Q: What does r²SCAN give for Sc6Sb2SeBr6(0001) surface (P-31m, No. 162)?
A: The work function is 3.91 eV.